Computed values

[r²SCAN] Rh4AlSi3 [R3]: interband ε2 (0.5 eV) = 17, interband ε2 (0.75 eV) = 18, interband ε2 (1 eV) = 25, interband ε2 (1.25 eV) = 16, interband ε2 (1.5 eV) = 14, interband ε2 (2 eV) = 12
[r²SCAN] La2YZn2Ga2 [R-3m]: interband ε2 (0.5 eV) = 55, interband ε2 (0.75 eV) = 56, interband ε2 (1 eV) = 42, interband ε2 (1.25 eV) = 32, interband ε2 (1.5 eV) = 39, interband ε2 (2 eV) = 26
[r²SCAN] Ca2NiRuSn4 [Amm2]: interband ε2 (3 eV) = 15, interband ε2 (5 eV) = 8.6
[r²SCAN] Y2TaPt4Si3 [P-4m2]: interband ε2 (0.5 eV) = 51, interband ε2 (0.75 eV) = 25, interband ε2 (1 eV) = 14, interband ε2 (1.25 eV) = 17, interband ε2 (1.5 eV) = 16, interband ε2 (2 eV) = 12